crystal  method  specific isochoric heat capacity c$_v$ at T = 298 K [J g⁻¹ K⁻¹]
α-NaFeO2-type KCeS$_2$  r²SCAN+rVV10  0.388